DFT results

r2SCAN+rVV10 run on TaWSe4 (Pm) finished: net moment = 0.00 μB per atom
HSE06 hybrid DFT run on monoclinic NiSe2O5 (C2/c) finished: sizes of the largest moments within atomic spheres (Ni) = 1.70 μB
r2SCAN with HSE06's shift run on amorphous In2O3-SnO2-SiO2 (37 mol% In2O3 and 19.2 mol% SiO2, balance SnO2) (remark: a learned potential made the glass) finished: refractive index at 633 nm = 1.993
r2SCAN meta-GGA run on cubic TaCo2 (Fd-3m), 6 GPa finished: density of states within about 0.2 eV of the Fermi level = 0.771 states/eV per atom, spin polarisation near the Fermi level = 24.55 %, largest spin moment on one atom = 1.470 μB
SevenNet-l3i5 (machine-learned potential) run on rutile RuO2 finished: energy of formation = -0.99 eV per atom [lab value: formation enthalpy -305 kJ/mol (tetragonal, 298 K)]
HSE06+D3 run on monoclinic In4Se3S (P2/m) finished: mean spacing of the layers = 8.560 Å
r2SCAN+rVV10 run on Cs2NaSbCl6 double perovskite finished: energy of formation = -1.87 eV per atom
HSE06 hybrid DFT run on bobierrite (Mg3(PO4)2·8H2O) finished: theoretical band gap = 6.98 eV
r2SCAN meta-GGA run on monoclinic BaSi4O9 (C2/m) finished: hole self-trapping energy = 1.20 eV, depth of the self-trapped hole's level = 2.71 eV, depth of the level of a hole self-trapped on O = 2.71 eV
r2SCAN with HSE06 band edges run on wurtzite BeO (P63mc), Cl on O's site, in the growth that favours it most finished: formation energy with Fermi level at valence band top (charge +1) = -1.93 eV, formation energy with Fermi level at valence band top (charge 0) = 6.52 eV, formation energy with Fermi level at valence band top (charge -1) = 15.00 eV
r2SCAN+rVV10 shifted to the HSE06 gap run on monoclinic RbTlNpSe3 (P21/m) finished: theoretical onset above band gap = 0.21 eV, onset of direct absorption at 10 per μm = 2.14 eV, direct absorption at 589 nm = 9.6 per μm, efficiency of an ideal solar cell 0.5 μm thick by direct absorption = 22.0 %
r2SCAN meta-GGA run on orthorhombic YSc2Al2 (Cmcm) finished: field gradient Vzz (Y) = 2.44 ×10²¹ V/m², field gradient's asymmetry (Y) = 0.15